First-principles data

At the EV93 level, Al2SbAs [P-421m] (2 + 2 superlattice) shows a mean electronic relative permittivity of 9.367, an onset of strong absorption (10 per μm) of 2.547 eV, a reflectance at 589 nm of 32.66 %, a refractive index at 589 nm of 3.665, an extinction coefficient at 589 nm of 0.085 and a refractive index at 193 nm of 1.063.
At the DFT-HSE06 level, ordered In0.8Al0.2P0.4Sb0.6 [No. 8] shows a lattice constant a of 22.83 Å, a lattice constant b of 4.365 Å, a lattice constant c of 6.193 Å, a density of 5.104 g/cm³, a mean distance to the nearest neighbour of 2.594 Å and a β of the conventional cell of 105.7 °.
According to SevenNet-l3i5 (machine-learned potential), Hf3WS4Se4 [No. 160] (remark: without LO-TO splitting) has a highest zone-center phonon of 320 cm⁻¹.
At the DFT-r2SCAN level, BiAuPd2 [No. 123] shows a resistivity times mean free path along worst axis of 15.7 ×10⁻¹⁶ Ω m².
According to DFT-PBEsol, MoV2BaO8 [No. 12] has a volume of 15.6 Å³ per atom.
At the CHGNet 0.3.0 (machine-learned potential) level, ZnCd2S3 [No. 156] (remark: without LO-TO splitting) shows a highest zone-center phonon of 281 cm⁻¹.
At the DFT-r2SCAN level, BaGa2B2O7 [Cmcm] shows a vibrational free energy (50 K) of 91 meV/atom, a vibrational free energy (100 K) of 90 meV/atom, a vibrational free energy (200 K) of 81 meV/atom, a vibrational free energy (298 K) of 65 meV/atom, a vibrational free energy (600 K) of -13 meV/atom and a vibrational free energy (1000 K) of -169 meV/atom.
At the DFT-r2SCAN level, Ga3LaSrO7 [No. 35] shows a density of 5.26 g/cm³, an energy above competing phases of -13 meV/atom and a cohesive energy of 5.53 eV/atom. When Ga3LaSrO7 (P-421m) is measured, the density is 5.25 g/cm³ (single crystal, 298 K, approximate, pink Er-doped crystal, specific gravity).